DFT results

| crystal | space group | theory | result |
|---|---|---|---|
| Be2B2O5 | C2 | r²SCAN | cell volume 249.5 Å³; number of formula units Z 4; volume per atom 6.930 Å³ |
| Th2Cs2Se5 | Cmce, no. 64 | r²SCAN+rVV10 | cell volume V 1165 Å³; number of atoms in the cell 36 |